DFT results

Calculations on SrPd6As4 (space group P-6m2) with DFT (r2SCAN) yield a bandwidth of hyperbolic dispersion of 0.00 eV and a mean imaginary part of the interband dielectric function from 800 to 2500 nm of 42.

Calculations on LaPt3 (space group R-3m) with DFT (r2SCAN) yield a bandwidth of hyperbolic dispersion of 0.00 eV and a mean imaginary part of the interband dielectric function from 800 to 2500 nm of 43.

Calculations on Hf$_{5}$CN$_{4}$ (space group R-3m) with DFT (r2SCAN) yield a bandwidth of hyperbolic dispersion of 0.00 eV and a mean imaginary part of the interband dielectric function from 800 to 2500 nm of 11.

Calculations on CaMg$_{2}$Ni$_{2}$ (space group I4/mmm) with DFT (r2SCAN) yield a bandwidth of hyperbolic dispersion of 0.00 eV and a mean imaginary part of the interband dielectric function from 800 to 2500 nm of 29.

Calculations on TbFe4Al8 (space group I4/mmm) with DFT (r2SCAN) yield a bandwidth of hyperbolic dispersion of 0.00 eV and a mean imaginary part of the interband dielectric function from 800 to 2500 nm of 32.

With DFT (r2SCAN), we obtain for Sc$_{3}$S$_{4}$ (space group I4/mmm) a bandwidth of hyperbolic dispersion of 0.16 eV and a mean imaginary part of the interband dielectric function from 800 to 2500 nm of 0.76.

With DFT (r2SCAN), we obtain for La$_{2}$YAu$_{2}$ (space group P4/mbm) a bandwidth of hyperbolic dispersion of 0.00 eV and a mean imaginary part of the interband dielectric function from 800 to 2500 nm of 47.

Calculations on La$_{2}$Cu$_{4}$ZnAl$_{3}$ (space group P-4m2) with DFT (r2SCAN) yield a bandwidth of hyperbolic dispersion of 0.00 eV and a mean imaginary part of the interband dielectric function from 800 to 2500 nm of 39.

Calculations on LaY$_{2}$Mg$_{3}$Ir$_{2}$Pd (space group Amm2) with DFT (r2SCAN) yield a bandwidth of hyperbolic dispersion of 0.00 eV and a mean imaginary part of the interband dielectric function from 800 to 2500 nm of 43.

Calculations on La$_{2}$PtCu (space group P2$_{1}$/m) with DFT (r2SCAN) yield a bandwidth of hyperbolic dispersion of 0.00 eV and a mean imaginary part of the interband dielectric function from 800 to 2500 nm of 30.

Calculations on Sr$_{2}$Pt$_{4}$ZnSi$_{3}$ (space group P-4m2) with DFT (r2SCAN) yield a bandwidth of hyperbolic dispersion of 0.00 eV and a mean imaginary part of the interband dielectric function from 800 to 2500 nm of 39.

Calculations on Rh$_{3}$PtGa$_{2}$ (space group Pmc2$_{1}$) with DFT (r2SCAN) yield a bandwidth of hyperbolic dispersion of 0.00 eV and a mean imaginary part of the interband dielectric function from 800 to 2500 nm of 54.

With DFT (r2SCAN), we obtain for Ba$_{2}$IrIn$_{6}$ (space group P-3m1) a bandwidth of hyperbolic dispersion of 0.00 eV and a mean imaginary part of the interband dielectric function from 800 to 2500 nm of 45.

With r²SCAN+rVV10, we obtain for Pd3SnTe (space group Pmmn) a bandwidth of hyperbolic dispersion of 0.00 eV and a mean imaginary part of the interband dielectric function from 800 to 2500 nm of 40.

With r²SCAN+rVV10, we obtain for SrBiAs (space group Cmcm) a bandwidth of hyperbolic dispersion of 2.12 eV and a mean imaginary part of the interband dielectric function from 800 to 2500 nm of 22.

Calculations on CaPd$_{2}$Ge$_{2}$ (space group I4/mmm) with DFT (r2SCAN) yield a bandwidth of hyperbolic dispersion of 0.00 eV and a mean imaginary part of the interband dielectric function from 800 to 2500 nm of 24.